First-principles data

crystal  space group  functional  remark  result
Cu<sub>6</sub>IrO<sub>8</sub>Cl  Fm-3m  r2SCAN  -  net moment 0.00 μB/formula unit
LaCo2Al9  P6/mmm  r2SCAN  -  magnetic moment per formula unit 0.00 μB
YNiO3  Pnma  r2SCAN  -  total magnetic moment per formula unit 1.0 μB
BaRhSO<sub>6</sub>  P312  HSE06  another spin order may be lower  total magnetic moment 1.00 μB per formula unit